Computed values

rock-salt ScSb [Fm-3m]
functional: PBE+SOC
density of states within about 0.2 eV of the Fermi level: 0.185 states/eV per atom
mean Fermi velocity: 6.783 10⁵ m/s

HfHg3Te2F6 [P-3m1]
functional: r2SCAN+rVV10
lowest optical vibration at Γ: -49 cm⁻¹
highest vibration at Γ, with the longitudinal shift: 596 cm⁻¹

HgYRbS3 [P2_1/m]
functional: r2SCAN+rVV10
lowest optical vibration at Γ: 37 cm⁻¹
highest vibration at Γ, with the longitudinal shift: 415 cm⁻¹

ScMg2 [I4/mmm]
functional: r²SCAN
volume: 23.0 Å³ per atom

SnPtBa [P-6m2]
functional: PBEsol
formation energy: -0.73 eV per atom

LiLaS2 [P2/m], no spin
functional: r2SCAN+rVV10
density: 3.48 g/cm³
cohesive energy: 5.06 eV/atom

OsVF8 [P2/c]
functional: r2SCAN+U
remark: the magnetic order is undecided
largest atomic moment: 1.17 μB
magnetisation: 0.00 T
size of the spin polarisation at Fermi level: 0.0 %
lead of parallel spins over the best other order: -116 meV per magnetic atom

BeCO3 [P42/mbc]
functional: DD-r2SCANH
calculated band gap: 10.74 eV

VScBa2O6 [Fm-3m]
functional: r2SCAN+rVV10
density: 6.00 g/cm³
cohesive energy: 6.37 eV/atom

Swarts reagent (SbF3) [Ama2]
functional: r2SCAN+D3
net magnetic moment: 0.00 μB per atom

zinc-blende AlAs [F-43m], +1.5% biaxial strain in the (110) plane, other dimensions held
functional: PBE
lowest optical phonon at the zone centre (negative if imaginary): 331.6 cm⁻¹

NbFeCl6 [P-1]
functional: r2SCAN+U
density: 3.24 g/cm³
energy above competing phases: 76 meV/atom

bcc elemental rubidium
functional: LDA
density of states within about 0.2 eV of the Fermi level: 0.895 states/eV per atom
mean Fermi velocity: 7.011 10⁵ m/s

cation-ordered wurtzite WZn3N4
functional: r²SCAN
formation energy: -0.42 eV per atom

AlAgTi [I4mm]
functional: PBEsol
remark: without LO-TO splitting
highest zone-center phonon frequency: 308 cm⁻¹

Sr4As2O [I4/mmm]
functional: HSE06
net magnetic moment: 0.00 μB per atom